First-principles data

[DFT (PBE)] Sc4Pt7Al6 in Im-3m: net moment = 0.00 μB/formula unit
[DFT (PBEsol)] rhombohedral Ti2CN in R-3m, #166: net moment = 0.00 μB/formula unit